Calculated properties

| formula | space group | system | theory | result |
|---|---|---|---|---|
| orthorhombic SiS2 | Ibam | -0.75% uniaxial strain along [010] | r2SCAN+D3(BJ) | distance from sulfur to the furthest atom in its first coordination sphere 2.128 angstrom |
| triclinic KS3Sn | No. 2 | (001) biaxial strain, ε = -4.5% | r2SCAN | distance from sulfur to the furthest atom in its first coordination sphere 2.543 angstrom; relative change in the (001) interplanar spacing 4.709 % |